{"formula": "non-crystalline Au19Cu10Zr71", "xc": "r2SCAN", "remark": "a learned potential made the glass; not converged", "thermoelectric power at room temperature [μV K⁻¹]": 2.0}
{"formula": "amorphous W50B37Si8Ta5", "xc": "r2SCAN", "remark": "a learned potential made the glass; not converged", "thermoelectric power at room temperature [μV K⁻¹]": -3.3}